Calculated properties

When SrGaNpO6 [P-31c] is calculated with r2SCAN, the mean atoms-in-molecules (AIM) charge on Sr is 1.71 e, the mean atoms-in-molecules (AIM) charge on Ga is 2.02 e, the mean atoms-in-molecules (AIM) charge on Np is 2.92 e and the mean atoms-in-molecules (AIM) charge on O is -1.11 e.
We ran r2SCAN on langasite-type BNGS and found that its largest electro-optic tensor element rij is 1.15 pm/V, its (n³r)_max is 6.97 pm/V and its largest n³r divided by the dielectric constant along the field is 0.58 pm/V.
When mobile electrons in InNbB2O6 [Pmn21] is calculated with r2SCAN with spin–orbit coupling, the 300 K Seebeck coefficient when doped to 1e+18 carriers per cubic centimeter is -484 μV/K, the 300 K Seebeck coefficient when doped to 1e+19 carriers per cubic centimeter is -289 μV/K, the 300 K Seebeck coefficient when doped to 1e+20 carriers per cubic centimeter is -122 μV/K and the 300 K Seebeck coefficient when doped to 1e+21 carriers per cubic centimeter is -64 μV/K.
We ran DD-RSH-CAM on N replacing O (NO) in Ba2Ca(BO3)2 [C2/m] (Wyckoff position 8j (0.02, 0.28, 0.27)) and found that its charge-state transition level (+/0) referenced to the VBM is 2.32 eV, its charge-state transition level (+/0) under the CBM is 5.49 eV, its charge-state transition level (0/-) referenced to the VBM is 4.39 eV and its charge-state transition level (0/-) under the CBM is 3.43 eV.
When Ca2BiNbO6 [C2/m] is calculated with MACE-MPA-0 (machine-learned potential), the min. optical phonon freq. at Γ (imag. as negative) is -111.2 cm⁻¹.
We ran PBEsol on AgPb2GaS4 [Pmn21] and found that its mean atomic volume is 26.4 Å^3/atom.
We ran r2SCAN on RbK3(SO4)2 [P-3m1] and found that its E_above_hull is 49 meV per atom, its crystal binding energy relative to isolated atoms is 4.28 eV atom⁻¹ and its ρ_calc is 2.69 g cm⁻³.
We ran r2SCAN+rVV10 on MoSi2N4 monolayer contacted by Ru(11-20) and found that its rigid work of separation is 0.846 J m⁻², its out-of-plane spacing between the 2D layer and the electrode is 2.291 Å, its WF of the contact is 4.437 eV and its vacuum level shift on adding the 2D layer is -0.875 eV.
We ran PBE0 on S replacing N (SN) in wurtzite aluminum nitride and found that its charge-state transition level (+/0) referenced to the VBM is 5.67 eV.
When Mn4GeS8 [F222] is calculated with r2SCAN, the Pugh's ratio B/G is 1.33, the longitudinal wave velocity is 3.84 km s⁻¹, the shear sound velocity is 2.35 km s⁻¹, the average sound velocity is 2.60 km s⁻¹, the ΘD is 284 K and the minimum lattice thermal conductivity κ_min is 0.64 W/mK.
When beta-cadmium uranate is calculated with r2SCAN, the elastic stiffness constant C44 is 28.6 GPa, the elastic stiffness constant C55 is 62.6 GPa and the elastic stiffness constant C66 is 14.0 GPa.
We ran r2SCAN+rVV10 on a-Ga31.6Mg10.5O57.9 (remark: a learned potential made the glass) and found that its volumetric mass density is 4.667 g cm⁻³, its Young's modulus (Y) is 105.381 GPa, its average cation coordination number is 4.488, its bond length averaged over all bonds is 1.921 Å and its formation energy per atom is -2.199 eV atom⁻¹.
When Ti4CoSb2 [I4/mcm] is calculated with r2SCAN, the ρ_calc is 6.36 g cm⁻³, the decomposition energy (negative if stable) is 49 meV per atom, the crystal binding energy relative to isolated atoms is 4.58 eV atom⁻¹ and the N(EF) is 0.45 per eV per atom.
When the (10-12) surface of ScHfMo3C5 [P63mc] is calculated with r2SCAN, the E_surf is 2.61 J m⁻².
When K2NiSnO4 [C2] is calculated with r2SCAN+U, the Nv at 300 K is 8.7e+19 per cm³, the spacing between the uppermost valence band and the next one of like spin is 0.36 eV and the energy distance to the opposite-spin VBM is 0.06 eV.
We ran r2SCAN on La2Cu4SnGe3 [P-4m2] and found that its CIELAB lightness L* is 77, its CIE 1976 a* coordinate is -1, its CIELAB b* is 2 and its C* (CIELAB color) is 2.
We ran PBEsol on ZnCdAs2O7 [P1] and found that its average electron effective mass is 0.27 m0.
When In2Al2SbAs3 [P-4m2] (uniaxially strained by +1.5% along [001], zero transverse strain) is calculated with MACE-MPA-0 (machine-learned potential), the min. optical phonon freq. at Γ (imag. as negative) is 43.03 cm⁻¹.
When Zr2CBi [R3m] is calculated with r2SCAN, the unscreened free-carrier plasma energy ħω_p is 5.05 eV, the minimum Drude plasma frequency over polarization directions is 2.92 eV, the lowest plasmon excitation energy is 17.85 eV, the absorptance averaged over the solar spectrum in the opaque limit is 43 %, the VLT (10 nm film) is 30 % and the spectral width of the hyperbolic regime is 0.00 eV.
When SrZnSnF6 [P312] is calculated with r2SCAN, the nearest-neighbour Zn–F distance is 2.05 Å, the nearest-neighbour Sr–F distance is 2.40 Å and the nearest-neighbour Sn–F distance is 2.42 Å.
We ran r2SCAN on Mg2RhIrO6 [R3] (at 300 K) and found that its cubic force at classical thermal amplitudes (% of harmonic) is 14, its percent of heat-carrying phonon scattering due to four-phonon processes is 5 and its percentage contribution of tunneling to thermal conductivity is 2.
We ran r2SCAN with spin–orbit coupling on mobile electrons in CuZnGaSe3 [Cm] (remark: The undoped crystal's own electrons and holes change the coefficient by 10 μV/K or more up to 10¹⁸ per cm³ at 600 K and up to 10¹⁸ at 900 K, and the second set's often at heavier doping and lower temperature too. Those values hang on the gap, and on giving electrons and holes the same relaxation time. r2SCAN usually makes a gap too narrow. HSE06 gives these bands a gap of 1.17 eV) and found that its 300 K Seebeck coefficient when doped to 1e+18 carriers per cubic centimeter is -198 μV/K, its 300 K Seebeck coefficient when doped to 1e+19 carriers per cubic centimeter is -67 μV/K and its 300 K Seebeck coefficient when doped to 1e+20 carriers per cubic centimeter is -30 μV/K.
We ran r2SCAN on YCmO4 [R-3m] and found that its unscreened free-carrier plasma energy ħω_p is 1.81 eV, its minimum Drude plasma frequency over polarization directions is 1.29 eV, its lowest plasmon excitation energy is 13.95 eV, its absorptance averaged over the solar spectrum in the opaque limit is 70 %, its VLT (10 nm film) is 61 % and its spectral width of the hyperbolic regime is 0.00 eV.
We ran r2SCAN on Ac2TlIn [Fm-3m] and found that its nearest-neighbour Ac–In distance is 3.57 Å and its nearest-neighbour Ac–Tl distance is 3.57 Å.